DFT results

At the PET-OMAD-S (machine-learned potential) level, TiMoN (No. 160) shows a unit cell volume (hexagonal axes) of 106.9 Å³, a number of formula units Z of 3 and a volume per atom of 11.88 Å³.

At the r²SCAN level, Co2Ga2Ge (No. 164) shows a unit cell volume (Z = 1) of 66.41 Å³.

At the r2SCAN+rVV10 level, Rb2Ba3Cu2Sb2S10 (No. 12) shows a unit cell volume of 970.1 Å³ and a number of atoms in the cell of 38.

At the GGA-PBEsol level, CSi3 (No. 160) shows a unit cell volume (hexagonal axes, 24 atoms) of 342.3 Å³.